Calculated properties

## amorphous Co66Si20B14
DFT (r2SCAN) results
remark: a learned potential made the glass
constant-volume specific heat (harmonic approximation, 100 K): 0.222 J g⁻¹ K⁻¹
constant-volume specific heat (harmonic approximation, 150 K): 0.327 J g⁻¹ K⁻¹
constant-volume specific heat (harmonic approximation, 200 K): 0.393 J g⁻¹ K⁻¹
constant-volume specific heat (harmonic approximation, 250 K): 0.434 J g⁻¹ K⁻¹
constant-volume specific heat (harmonic approximation, 300 K): 0.462 J g⁻¹ K⁻¹
constant-volume specific heat (harmonic approximation, 400 K): 0.493 J g⁻¹ K⁻¹

## amorphous Si74Y26 oxide
r2SCAN+rVV10 results
remark: a learned potential made the glass
constant-volume specific heat (harmonic approximation, 500 K): 0.788 J g⁻¹ K⁻¹
constant-volume specific heat (harmonic approximation, 600 K): 0.834 J g⁻¹ K⁻¹